Computed values

crystal & space group & method & remark & magnetic moment per formula unit [μB] \\
\hline
FeB-type HfSi & - & r²SCAN+rVV10 & - & 0.00 \\
PbCe4S8 & C2/m & r²SCAN+rVV10 & - & 0.00 \\
LaNiSbO & P4/nmm & r2SCAN & - & 0.00 \\
MgFeF4 & Cmmm & PBEsol & other calculations of this phase find no net moment & 4.00 \\